First-principles data

Within r2SCAN+U, FeMn2O6W (P1) is found to have a nearest-neighbour bond length d(W–O) of 1.87 Å, a nearest-neighbour bond length d(Fe–O) of 1.99 Å and a nearest-neighbour bond length d(Mn–O) of 2.06 Å.

a defect chalcopyrite CdGa2Se4(1 0 1) slab was studied in r2SCAN+rVV10, where its γ_surf equals 0.59 J m⁻².